With r²SCAN, we obtain for TmLu3Al8 (space group R3m) a r2SCAN resistivity of a square wire of width 8 nm at 300 K of 41.1 micro-ohm cm.